AgAlSO5 (C2/c, monoclinic)
functional: DFT (r2SCAN)
computed direct gap Eg,dir: 3.313 eV